Calculated properties

Crystal	Symmetry	Method	n_o	Refractive index for light polarized along the c axis
hexagonal GaO3Y	P63cm	r²SCAN	1.974	1.979